First-principles data

HSE06 gives cubic lead diselenide (Pa3̄) a cell volume V of 379.2 Å³, a number of formula units Z of 4 and a volume per atom of 31.60 Å³.
r²SCAN gives orthorhombic potassium calcium fluoride (Pnma) a unit cell volume of 330.8 Å³ and a number of atoms in the cell of 20.
r²SCAN gives tetragonal ordered Sc₂Mg₀.₅Zn₂.₅ (P4/mmm) a volume of the unit cell of 182.5 Å³, a number of atoms in the cell of 10 and a volume per atom of 18.25 Å³.
HSE06 gives orthorhombic Ga2 N4 Sc1 Y1 (Pmm2) a unit cell volume of 109.6 Å³ and a number of formula units Z of 1.
PBE+D3(BJ) predicts that hexagonal S1 Se1 W1 (P6̄m2) has a unit-cell volume of 111.3 Å³ and a number of atoms in the cell of 6.
HSE03 gives monoclinic B1 C4 Nb1 Zr5 (C2/m) a unit cell volume (Z = 2) of 306.5 Å³.
r²SCAN+rVV10 predicts that ThSeS (Pnma) has a unit cell volume of 283.7 Å³ and a number of formula units Z of 4.
r²SCAN+rVV10 gives monoclinic As1 Ga3 Se3 (Pc) a volume of the conventional unit cell of 337.1 Å³ and a number of formula units Z of 2.